Computed values

compound, symmetry, method, result
ordered Cs0.25Li0.75Cl, "Cmcm, No. 63", r2SCAN, average Bader volume of Cs 36.1 Å^3; average Bader volume of Li 3.7 Å^3; average Bader volume of Cl 34.4 Å^3
Y2Au4Zn, "C2/m, No. 12", r2SCAN, average Bader volume of Y 14.9 Å^3; average Bader volume of Au 24.6 Å^3; average Bader volume of Zn 16.4 Å^3
LaRhAl, "Pnma, No. 62", r2SCAN, average Bader volume of La 21.7 Å^3; average Bader volume of Rh 28.6 Å^3; average Bader volume of Al 12.7 Å^3
C2H6AlCl3Te, Pbcm, r2SCAN+rVV10, average Bader volume of Al 5.2 Å^3; average Bader volume of C 12.1 Å^3; average Bader volume of H 6.2 Å^3; average Bader volume of Te 35.1 Å^3; average Bader volume of Cl 34.4 Å^3
YZr4Rh5, "P4/mmm, No. 123", r2SCAN, average Bader volume of Y 15.5 Å^3; average Bader volume of Zr 13.4 Å^3; average Bader volume of Rh 22.7 Å^3
RbCoFe2Br8, P1, r2SCAN+U+rVV10, average Bader volume of Rb 29.7 Å^3; average Bader volume of Co 11.7 Å^3; average Bader volume of Fe 13.6 Å^3; average Bader volume of Br 36.5 Å^3
C3H5N4NaO6, "P21/c, No. 14", r2SCAN+rVV10, average Bader volume of Na 8.2 Å^3; average Bader volume of C 9.6 Å^3; average Bader volume of O 15.0 Å^3; average Bader volume of N 9.4 Å^3; average Bader volume of H 3.9 Å^3
Ba4Mn3CmO12, "C2/m, No. 12", r2SCAN+U, average Bader volume of Ba 22.5 Å^3; average Bader volume of Mn 6.6 Å^3; mean atomic basin volume of curium from Bader analysis 14.6 Å^3; average Bader volume of O 12.9 Å^3
Ca2Pd4Ge3Sb, "P-4m2, No. 115", r2SCAN, average Bader volume of Ca 14.3 Å^3; average Bader volume of Pd 21.9 Å^3; average Bader volume of Ge 19.2 Å^3; average Bader volume of Sb 24.1 Å^3
ordered Hf0.5Ti0.5Al, "P4/mmm, No. 123", r2SCAN, average Bader volume of Hf 17.5 Å^3; average Bader volume of Ti 13.3 Å^3; average Bader volume of Al 19.3 Å^3
Ca2ScPt7Ge3, I-4m2, r2SCAN, average Bader volume of Ca 13.0 Å^3; average Bader volume of Sc 9.3 Å^3; average Bader volume of Pt 22.1 Å^3; average Bader volume of Ge 15.7 Å^3
PrNi2B2C, "I4/mmm, No. 139", r2SCAN, average Bader volume of Pr 17.2 Å^3; average Bader volume of Ni 12.1 Å^3; average Bader volume of B 6.7 Å^3; average Bader volume of C 13.8 Å^3
Ga2S3, "R-3m, No. 166", r2SCAN+rVV10, average Bader volume of Ga 10.6 Å^3; average Bader volume of S 24.3 Å^3
Na4NiPoO6, P-1, r2SCAN+U, average Bader volume of Na 7.9 Å^3; average Bader volume of Ni 9.4 Å^3; average Bader volume of Po 12.0 Å^3; average Bader volume of O 15.0 Å^3
C12H21NO4, P1, r2SCAN+rVV10, average Bader volume of C 7.6 Å^3; average Bader volume of H 6.7 Å^3; average Bader volume of O 16.4 Å^3; average Bader volume of N 13.3 Å^3
KAg5S3, "P-62c, No. 190", r2SCAN, average Bader volume of K 20.6 Å^3; average Bader volume of Ag 20.9 Å^3; average Bader volume of S 26.3 Å^3